Calculated properties

| crystal | symmetry | method | volume of the unit cell (10 atoms) [Å³] |
|---|---|---|---|
| AgSeO2F | P21/m | SevenNet-0 (machine-learned potential) | 175.1 |